Task: estimate the r²SCAN result for Hf2Fe3Ge (space group R-3m).
Answer: cell volume (hexagonal axes, 18 atoms) 263.2 Å³ and volume per atom 14.62 Å³

Q: What does CAM-B3LYP give for CsLi2Sb (space group Amm2)?
A: The cell volume V is 262.5 Å³ and the number of formula units Z is 2.

Q: What does MACE-MPA-0+D3(BJ) (machine-learned potential) give for HfSnSe4 (space group P2_1/m)?
A: The unit-cell volume (12 atoms) is 302.7 Å³.

Q: What does GGA-PBEsol give for Ni2CuAuSn4 (space group P-3m1)?
A: The unit cell volume (8 atoms) is 146.5 Å³.

Q: What does PET-OMat-S (machine-learned potential) give for AlB2-type tungsten diboride (space group P6/mmm)?
A: The volume of the conventional unit cell (3 atoms) is 26.75 Å³.

Task: estimate the r²SCAN+rVV10 result for Rb3(OH)3·2H2O (space group P1).
Answer: unit cell volume 180.6 Å³ and number of formula units Z 1

Task: estimate the r²SCAN result for Ca6PdAg (space group I4/mmm).
Answer: unit cell volume 520.6 Å³ and number of atoms in the cell 16

Q: What does rev-vdW-DF2 give for Bi2O2(C4O4) (space group C2/m)?
A: The unit cell volume (24 atoms) is 313.2 Å³ and the volume per atom is 13.05 Å³.